Computed values

| formula | symmetry | theory | cell volume V [Å³] | number of atoms in the cell | volume per atom [Å³] |
|---|---|---|---|---|---|
| Sc5AsSe4 | Immm | r2SCAN | 408.0 | 20 | 20.40 |